First-principles data

LiCaAl₃N₄ in I4₁/a / r2SCAN / cell volume: 1593 Å³ / number of atoms in the cell: 144 / volume per atom: 11.06 Å³
Sn5Si3Ge2 in R3m / PBEsol / unit-cell volume (hexagonal axes): 827.1 Å³ / number of formula units Z: 3 / volume per atom: 27.57 Å³
AgIn₂SnBi in P3m1 / HISS / conventional cell volume: 137.1 Å³ / number of formula units Z: 1
MoRu₄Al₃ in P4/mmm / HSE06 / unit cell volume (Z = 1): 107.7 Å³ / volume per atom: 13.46 Å³